DFT results

crystal, space group, system, method, remark, emission bandwidth at 300 K for electron capture by a center of charge -2 [eV]
KNdS2, R-3m, Nd vacancy, r2SCAN+rVV10 with HSE06 band edges, further charges may be stable, 0.43